Computed values

EuPtSiSn2 (I4mm, #107) / PET-OMat-S (machine-learned potential) / unit cell volume: 233.0 Å³ / number of formula units Z: 2
ZnB2SiO6 (R-3) / CHGNet 0.3.0 (machine-learned potential) / unit cell volume (hexagonal axes): 255.7 Å³ / number of formula units Z: 3
Sn3CSi2 (Imm2) / HISS / unit cell volume: 290.0 Å³ / number of formula units Z: 2 / volume per atom: 24.17 Å³
SiZr5 (Cmmm, #65) / PET-OMAD-S (machine-learned potential) / unit cell volume: 242.2 Å³ / number of formula units Z: 2